First-principles data

- CuGe2NiO6 (P-1, triclinic), double counting: following, bands: r2scan, kelvin: 600: r2SCAN+DMFT at 600 K relative DMFT spectral weight of the magnetic ions at the poorer gap edge (taken as 0 for no gap or a gap set by a wide band) 7 %
- tau-AlMn (P4/mmm, tetragonal), double counting: fixed, bands: r2scan, kelvin: 600: r2SCAN+DMFT at 600 K with a fixed double counting relative DMFT spectral weight of the magnetic ions at the poorer gap edge (taken as 0 for no gap or a gap set by a wide band) 0.00 %, DMFT lasting moment m averaged over the Mn sites 2.36 Bohr magnetons
- Co3CrSi4Sm2 (P-4m2, tetragonal), double counting: fixed, bands: r2scan, kelvin: 600: r2SCAN+DMFT at 600 K with a fixed double counting (remark: 4f levels left out) relative DMFT spectral weight of the magnetic ions at the poorer gap edge (taken as 0 for no gap or a gap set by a wide band) 0.00 %
- MnNi8V3 (Fmmm, orthorhombic), double counting: fixed, bands: r2scan, kelvin: 600: r2SCAN+DMFT at 600 K with a fixed double counting relative DMFT spectral weight of the magnetic ions at the poorer gap edge (taken as 0 for no gap or a gap set by a wide band) 0.00 %
- LaFe2Ge2 (I4/mmm), double counting: fixed, bands: pbesol, kelvin: 600: PBEsol+DMFT at 600 K with a fixed double counting relative DMFT spectral weight of the magnetic ions at the poorer gap edge (taken as 0 for no gap or a gap set by a wide band) 0.00 %
- Cu2NiPd3 (P4/mmm, tetragonal), double counting: fixed, bands: r2scan, kelvin: 600: r2SCAN+DMFT at 600 K with a fixed double counting relative DMFT spectral weight of the magnetic ions at the poorer gap edge (taken as 0 for no gap or a gap set by a wide band) 0.00 %
- D03 AlFe3, j: 1.0, double counting: fixed, bands: pbesol, kelvin: 600: PBEsol+DMFT at 600 K with J = 1 eV and a fixed double counting relative DMFT spectral weight of the magnetic ions at the poorer gap edge (taken as 0 for no gap or a gap set by a wide band) 0.00 %
- CuO3Sn (Ibca, orthorhombic), double counting: following, bands: r2scan, kelvin: 600: r2SCAN+DMFT at 600 K relative DMFT spectral weight of the magnetic ions at the poorer gap edge (taken as 0 for no gap or a gap set by a wide band) 0.00 %